Computed values

crystal & symmetry & functional & result \\
\hline
PdAg2Au3 & P21/m, #11 & r²SCAN & hull distance 1 meV atom⁻¹; E_coh per atom 3.46 eV atom⁻¹; N(EF) 0.28 per eV per atom; band value of the electronic specific heat coefficient 4.02 mJ/(mol K²); crystal density 14.92 g/cc; formation energy E_f calculated with spin–orbit coupling (SOC) -0.107 eV atom⁻¹ \\
BaCuGa2 & Cmcm & r²SCAN & hull distance 23 meV atom⁻¹; E_coh per atom 3.31 eV atom⁻¹; N(EF) 0.41 per eV per atom; band value of the electronic specific heat coefficient 3.84 mJ/(mol K²); crystal density 6.19 g/cc \\